First-principles data

Ga$_2$Mg$_2$SSe$_4$ [P$\bar{3}$m1] was studied in HSE06, where its electronic part of the relative permittivity (ε$_{el}$) equals 5.87, its real part of the refractive index equals 2.42, its Δn equals 0.053, its reflectance in the transparent region below the gap equals 0.173 and its optical polarizability equals 29.9 Å³ per formula unit. Ag$_4$HgS$_7$Si$_2$ [Cc] was studied in HSE06, where its electronic part of the relative permittivity (ε$_{el}$) equals 5.87, its real part of the refractive index equals 2.42, its Δn equals 0.106, its reflectance in the transparent region below the gap equals 0.173 and its optical polarizability equals 45.1 Å³ per formula unit. Within r²SCAN, AgMgVO4 [I-4] is found to have an electronic part of the relative permittivity (ε$_{el}$) of 3.42, a lattice contribution to the static dielectric constant of 3.41, a real part of the refractive index of 1.85, a Δn of 0.085, a reflectance in the transparent region below the gap of 0.089 and an optical polarizability of 11.5 Å³ per formula unit. Within r²SCAN and r²SCAN+rVV10, BaSSrTe [R3m] is found to have an electronic part of the relative permittivity (ε$_{el}$) of 5.01, a lattice contribution to the static dielectric constant of 6.47, a real part of the refractive index of 2.24, a Δn of 0.012, a reflectance in the transparent region below the gap of 0.146 and an optical polarizability of 18.9 Å³ per formula unit. Within r²SCAN, Ag$_2$F$_{12}$OZr$_3$ [R$\bar{3}$m] is found to have an electronic part of the relative permittivity (ε$_{el}$) of 2.91, a real part of the refractive index of 1.71, a Δn of 0.002, a reflectance in the transparent region below the gap of 0.068, an optical polarizability of 21.2 Å³ per formula unit and a frequency of the highest polar LO mode of 690 1/cm. O$_6$SbSmSr$_2$ [P2$_1$/c] was studied in HSE06, where its electronic part of the relative permittivity (ε$_{el}$) equals 3.61, its real part of the refractive index equals 1.90, its Δn equals 0.009, its reflectance in the transparent region below the gap equals 0.096 and its optical polarizability equals 16.1 Å³ per formula unit. Ag$_2$B$_2$S$_3$Se [C2] was studied in HSE06, where its electronic part of the relative permittivity (ε$_{el}$) equals 6.87, its real part of the refractive index equals 2.62, its Δn equals 0.192, its reflectance in the transparent region below the gap equals 0.201 and its optical polarizability equals 21.2 Å³ per formula unit. fergusonite holmium niobate was studied in r²SCAN, where its electronic part of the relative permittivity (ε$_{el}$) equals 4.51, its lattice contribution to the static dielectric constant equals 14.9, its real part of the refractive index equals 2.12, its Δn equals 0.115, its reflectance in the transparent region below the gap equals 0.129 and its optical polarizability equals 9.36 Å³ per formula unit. Ba$_2$GeSe$_4$ [P2$_1$/m] was studied in HSE06, where its electronic part of the relative permittivity (ε$_{el}$) equals 5.35, its real part of the refractive index equals 2.31, its Δn equals 0.065, its reflectance in the transparent region below the gap equals 0.157 and its optical polarizability equals 30.3 Å³ per formula unit. Within r²SCAN, BiFMgO$_2$ [P4mm] is found to have an electronic part of the relative permittivity (ε$_{el}$) of 3.80, a lattice contribution to the static dielectric constant of 16.6, a real part of the refractive index of 1.95, a Δn of 0.278, a reflectance in the transparent region below the gap of 0.104 and an optical polarizability of 8.20 Å³ per formula unit. AgCuF$_6$Fe [C2/c] was studied in HSE06, where its electronic part of the relative permittivity (ε$_{el}$) equals 2.51, its real part of the refractive index equals 1.58, its Δn equals 0.076, its reflectance in the transparent region below the gap equals 0.051 and its optical polarizability equals 9.92 Å³ per formula unit. Within HSE06, NiV2F12 [P-1] is found to have an electronic part of the relative permittivity (ε$_{el}$) of 2.70, a real part of the refractive index of 1.64, a Δn of 0.024, a reflectance in the transparent region below the gap of 0.059 and an optical polarizability of 15.4 Å³ per formula unit. Within r²SCAN and r²SCAN+rVV10, Mg$_5$Sb$_4$Sr [P$\bar{3}$m1] is found to have an electronic part of the relative permittivity (ε$_{el}$) of 9.72, a lattice contribution to the static dielectric constant of 10.1, a real part of the refractive index of 3.12, a Δn of 0.075, a reflectance in the transparent region below the gap of 0.265 and an optical polarizability of 49.6 Å³ per formula unit. AgInGeS4 [I-4] was studied in r²SCAN, where its electronic part of the relative permittivity (ε$_{el}$) equals 6.06, its lattice contribution to the static dielectric constant equals 3.09, its real part of the refractive index equals 2.46, its Δn equals 0.020, its reflectance in the transparent region below the gap equals 0.178 and its optical polarizability equals 24.7 Å³ per formula unit. Within r²SCAN, beryllium nitride [Ia$\bar{3}$] is found to have an electronic part of the relative permittivity (ε$_{el}$) of 4.31, a lattice contribution to the static dielectric constant of 6.26, a real part of the refractive index of 2.08, a Δn of 0.000, a reflectance in the transparent region below the gap of 0.122 and an optical polarizability of 4.18 Å³ per formula unit. Within HSE06, Ba3In2O5Cl2 [I4/mmm] is found to have an electronic part of the relative permittivity (ε$_{el}$) of 3.69, a real part of the refractive index of 1.92, a Δn of 0.046, a reflectance in the transparent region below the gap of 0.100 and an optical polarizability of 25.7 Å³ per formula unit. MgP$_2$Zn$_2$ [P$\bar{3}$m1] was studied in r²SCAN, where its electronic part of the relative permittivity (ε$_{el}$) equals 10.6, its lattice contribution to the static dielectric constant equals 14.9, its real part of the refractive index equals 3.26, its Δn equals 0.035, its reflectance in the transparent region below the gap equals 0.281 and its optical polarizability equals 15.7 Å³ per formula unit. AgF$_3$Pd [P2$_1$/m] was studied in r²SCAN, where its electronic part of the relative permittivity (ε$_{el}$) equals 4.65, its lattice contribution to the static dielectric constant equals 2.55, its real part of the refractive index equals 2.16, its Δn equals 0.244, its reflectance in the transparent region below the gap equals 0.134 and its optical polarizability equals 9.23 Å³ per formula unit. Ba$_2$La$_2$O$_{12}$W$_2$Zn [R$\bar{3}$] was studied in HSE06, where its electronic part of the relative permittivity (ε$_{el}$) equals 4.30, its real part of the refractive index equals 2.07, its Δn equals 0.101, its reflectance in the transparent region below the gap equals 0.122 and its optical polarizability equals 32.2 Å³ per formula unit. Within r²SCAN+U and HSE06, FeMg$_6$O$_8$ [Fm$\bar{3}$m] is found to have an electronic part of the relative permittivity (ε$_{el}$) of 3.42, a lattice contribution to the static dielectric constant of 5.20, a real part of the refractive index of 1.85, a Δn of 0.000, a reflectance in the transparent region below the gap of 0.089 and an optical polarizability of 15.5 Å³ per formula unit. Within HSE06, CrGa$_2$S$_4$ [P$\bar{1}$] is found to have an electronic part of the relative permittivity (ε$_{el}$) of 6.22, a real part of the refractive index of 2.49, a Δn of 0.378, a reflectance in the transparent region below the gap of 0.183 and an optical polarizability of 21.3 Å³ per formula unit. cesium hexachlorouranate(IV) [P$\bar{3}$m1] was studied in r²SCAN+U and HSE06, where its electronic part of the relative permittivity (ε$_{el}$) equals 2.77, its lattice contribution to the static dielectric constant equals 4.15, its real part of the refractive index equals 1.66, its Δn equals 0.028, its reflectance in the transparent region below the gap equals 0.062 and its optical polarizability equals 26.6 Å³ per formula unit. Within r²SCAN, InNbO$_5$Sr [C2/c] (remark: has imaginary modes) is found to have an electronic part of the relative permittivity (ε$_{el}$) of 4.26, a real part of the refractive index of 2.06, a Δn of 0.093, a reflectance in the transparent region below the gap of 0.121, an optical polarizability of 14.9 Å³ per formula unit and a frequency of the highest polar LO mode of 779 1/cm. cerium(III) vanadium(III) oxide [P2$_1$/c] was studied in r²SCAN+U and PBEsol+U, where its electronic part of the relative permittivity (ε$_{el}$) equals 6.59, its lattice contribution to the static dielectric constant equals 17.8, its real part of the refractive index equals 2.57, its Δn equals 0.328, its reflectance in the transparent region below the gap equals 0.193 and its optical polarizability equals 9.34 Å³ per formula unit.